Computed values

LDA predicts that Al4PAs3 (space group P3m1) has a conventional cell volume of 174.3 Å³, a number of formula units Z of 1 and a volume per atom of 21.78 Å³.